Computed values

Calculations on a Li interstitial in MgO (Fm-3m, #225) (optimal growth conditions for forming the defect) with r²SCAN with HSE06 band edges yield a defect formation energy at the valence band maximum (q = +1) of -1.23 eV and a defect formation energy at the valence band maximum (q = 0) of 5.26 eV. With r²SCAN, we obtain for Ta2CrAl3 (R-3m) a cell volume per atom of 15.4 A^3/atom. Calculations on AgCu2TaS4 (P-42m, #111) (T/K = 300) with r²SCAN yield a phonon frequency at 50% of cumulative κ_lat (grain size 100 nm) of 35 cm-1 and a phonon frequency at 90% of cumulative κ_lat (grain size 100 nm) of 77 cm-1. With r²SCAN+rVV10 with HSE06 band edges, we obtain for the Cr (110)/CaZrO3 (001) (orthorhombic perovskite structure) interface an electron Schottky barrier of 0.901 eV. With r²SCAN, we obtain for a single aluminum impurity atom in Pd3B (Pnma, #62) (remark: it replaces B; with a chemical potential of -0.56 eV for the replaced atom) a solution enthalpy referenced to the pure solute element of -1.20 eV. Calculations on MgCrBO4 (Pnma) (at 600 K) with r²SCAN+U yield a lattice thermal conductivity along the a axis of 5.5 W/m·K, a lattice thermal conductivity along [010] of 11 W/m·K and a c-axis lattice thermal conductivity of 12 W/m·K. Calculations on TlAgFe2I8 (C2/m, #12) with r²SCAN+U+rVV10 yield a shortest Fe–I bond length of 2.54 angstrom, a shortest Ag–I bond length of 2.94 angstrom and a shortest Tl–I bond length of 3.47 angstrom. Calculations on BaPt4In6 (P-6m2) with r²SCAN yield a barium 5d density of states at the Fermi energy per eV per barium atom of 0.33, a platinum 5d density of states at the Fermi energy per eV per platinum atom of 0.25, an indium 5s density of states at the Fermi energy per eV per indium atom of 0.080 and an indium 5p density of states at the Fermi energy per eV per indium atom of 0.27. Calculations on a P atom occupying a Si lattice site in chalcopyrite ZnSiSb2 with r²SCAN+rVV10 with HSE06 band edges yield an E(+/0) - E_VBM of 0.65 eV, an E_CBM - E(+/0) of 0.53 eV, an E(0/−) - E_VBM of 0.91 eV and an E_CBM - E(0/−) of 0.26 eV. Calculations on CaMg2As2 (0001) with a GaP (110) overlayer with r²SCAN+rVV10 yield a W_sep of 0.802 J/m^2, a shortest nearest-neighbour distance across the interface of 2.45 angstrom and a dipole-induced potential shift at the interface of 1.56 eV. Calculations on Ca2Au2GaAl3 (Cm, #8) with r²SCAN yield a G of 47.0 GPa, a Young's modulus of 117 GPa, a Poisson's ratio σ of 0.24, a density ρ of 6.53 g/cm^3, a bulk modulus under hydrostatic loading of 72.9 GPa and a universal anisotropy index A^U of 0.55. With PBEsol+DMFT, we obtain for a neutral H interstitial in HgCr2O4 (I4_1/amd, #141) (calculated in a cell of 28 atoms) a largest paramagnetic-state d-shell local moment at long times of 2.986 Bohr magnetons and a maximum equal-time d-shell moment of 3.129 Bohr magnetons. Calculations on the (110) surface of cubic SrTiO3 (Pm-3m) with r²SCAN+rVV10 (remark: may be polar) yield a surface energy γ of 3.95 J/m^2. Calculations on Ir2CuAl (P4/mmm, #123) with AM05 (remark: without LO-TO splitting) yield a top zone-centre optical mode of 330 cm-1. With r²SCAN+rVV10 with HSE06 band edges, we obtain for CuSe2 (010) on top of BaTe (100) (remark: this method failed a lab check: a barrier's change between two metals on one substrate) an electron Schottky barrier of 1.83 eV and a hole Schottky barrier of 0.210 eV. Calculations on CsTlMg2Sb2 (P-3m1, #164) with r²SCAN yield a cell volume per atom of 33.8 A^3/atom. Calculations on CaIn2TiO6 (R3) with r²SCAN yield an occupation n_5s per In atom of 0.6, an occupied In 5s band center relative to the valence band maximum of -4.63 eV, an occupation n_5p per In atom of 0.7, an occupied In 5p band center relative to the valence band maximum of -2.82 eV, an occupation n_3d per Ti atom of 1.9 and an occupied Ti 3d band center relative to the valence band maximum of -2.68 eV. With r²SCAN+D3(BJ)-ATM, we obtain for Al2Se5 (I4/m, #87) (biaxially strained by -1% in the (001) plane) a static dielectric constant of 20.9. Calculations on RhSn10Ge4SbO32 (Fmmm, #69) with r²SCAN yield a computed energy band gap of 0.34 eV. Calculations on CoTeBr (Pmmn, #59) with LDA yield a largest on-site spin moment of 0.000 Bohr magnetons. Calculations on ordered In3.5Ga1.5Sn (P2/m, #10) with r²SCAN yield a ħω_p of 5.28 eV, an RMS Fermi velocity of 8.47 ×10⁵ m/s, a λ × ρ_0 of 15.9 ×10⁻¹⁶ Ω m², a minimum plasma energy ħω_p of 4.58 eV, a ħω_p (max) of 6.04 eV and an electrical resistivity times electron mean free path (ρ·λ) for transport along the best axis of 12.7 ×10⁻¹⁶ Ω m². With r²SCAN, we obtain for CaRu3B2 (P6/mmm, #191) a density ρ of 7.66 g/cm^3. With r²SCAN+rVV10, we obtain for C11H20AuClN4O (P-1) a zz component of the O electric-field-gradient tensor in its principal axis system of 16.0 ×10²¹ V/m², a (V_xx − V_yy)/V_zz at the O site of 0.98, an unsigned quadrupole coupling constant (QCC) of O of 9.91 MHz, an O NQR frequency ν_NQR (highest line) of 2.63 MHz, a zz component of the Cl electric-field-gradient tensor in its principal axis system of 2.26 ×10²¹ V/m² and a (V_xx − V_yy)/V_zz at the Cl site of 0.12. Calculations on Ca2Rh2In (P4/mbm, #127) with r²SCAN yield an incompressibility of 79 GPa.